| formula | space group | method | result |
|---|---|---|---|
| copper tin chloride (Cu2SnCl6) | R-3, rhombohedral | DFT-LDA | unit cell volume (hexagonal axes, 27 atoms) 556.4 Å³; volume per atom 20.61 Å³ |
| LiSbSe2 | Fddd | DFT (r2SCAN) | unit cell volume 737.6 Å³; number of formula units Z 8 |
| GaAl5P5N | Cm, monoclinic | GFN1-xTB (tight binding) | unit-cell volume 481.1 Å³; number of formula units Z 2; volume per atom 20.05 Å³ |
| SrCaAu2Zn intermetallic | Imm2, orthorhombic | AM05 | unit cell volume (10 atoms) 242.9 Å³ |
| Ti4AgZn intermetallic | P4/mmm, tetragonal | HSE03 | cell volume (Z = 1) 99.99 Å³ |
| Ti5Nb2O14 | P42/mnm | DFT (r2SCAN) | unit-cell volume (42 atoms) 456.5 Å³; volume per atom 10.87 Å³ |
| NaCuGaBO4 | I-4, tetragonal | MACE-MPA-0 (machine-learned potential) | unit cell volume 167.4 Å³; number of formula units Z 2 |
| barium neodymium boride (BaNdB8) | Cmmm, orthorhombic | DFT (PBE) | volume of the unit cell (Z = 4) 462.8 Å³ |